## galena (lead sulfide)
DFT-r2SCAN results
conventional cell volume (8 atoms): 213.3 Å³
volume per atom: 26.66 Å³

## LaZn3Ge (lanthanum zinc germanide) [I4mm]
PET-OMat-S (machine-learned potential) results
conventional cell volume: 197.7 Å³
number of atoms in the cell: 10

## nickel monosilicide [Pmmn]
PET-OMat-S (machine-learned potential) results
conventional cell volume (Z = 2): 46.26 Å³

## RbPdH3 (rubidium palladium hydride) [P63/mmc]
DFT-r2SCAN results
conventional cell volume (Z = 2): 161.6 Å³

## NaAuTe2 (sodium gold telluride) [Cmcm]
r2SCAN+rVV10 results
conventional cell volume (Z = 4): 532.8 Å³

## BaPtAl intermetallic [P4/nmm]
r2SCAN+rVV10 results
conventional cell volume (6 atoms): 157.3 Å³
volume per atom: 26.22 Å³

## PtCoO2 [R-3m]
DFT-PBEsol results
conventional cell volume (hexagonal axes, Z = 3): 120.9 Å³

## NbIrPb [F-43m]
r2SCAN+SOC results
conventional cell volume: 249.7 Å³
number of formula units Z: 4
volume per atom: 20.81 Å³

## CaFeN (calcium iron nitride) [P42/mmc]
DFT-r2SCAN results
conventional cell volume (6 atoms): 93.54 Å³
volume per atom: 15.59 Å³

## Pb5S2Se3 [R-3m]
PET-OMat-S (machine-learned potential) results
conventional cell volume (hexagonal axes, 30 atoms): 864.1 Å³

## AgAuSn [F-43m]
DFT-r2SCAN results
conventional cell volume: 268.5 Å³
number of atoms in the cell: 12

## GeTiO4 [Cmmm]
DFT-r2SCAN results
conventional cell volume: 119.5 Å³
number of formula units Z: 2
volume per atom: 9.961 Å³